[SevenNet-l3i5 (machine-learned potential)] PbScAgO4 (I-4) (remark: without LO-TO splitting): highest-frequency Γ mode without LO–TO splitting = 635 1/cm